When Mn$_6$Fe$_3$Ga (space group I4$_1$md, tetragonal) is calculated with r2SCAN, the energy of the lowest non-altermagnetic order relative to the lowest altermagnetic order is 100.4 meV per magnetic atom, the average altermagnetic spin splitting is 0.017 eV, the maximal altermagnetic spin-splitting energy is 0.17 eV and the maximum spin polarization of the current over all directions is 3 %.
We ran PBE+U on CoFeO(AsO$_4$) (space group C2/c, monoclinic) and found that its energy of the lowest non-altermagnetic order relative to the lowest altermagnetic order is 14.4 meV per magnetic atom, its average altermagnetic spin splitting is 0.079 eV and its maximal altermagnetic spin-splitting energy is 0.45 eV.